First-principles data

With DFT-r2SCAN, we obtain for hexagonal RuNi₂CaB₂ (#191) a magnetic moment per formula unit of 0.00 μB.

Calculations on FeCo2InGa3 (C2/m) with DFT-PBEsol (remark: doubtful) yield a magnetic moment per formula unit of 0.32 μB.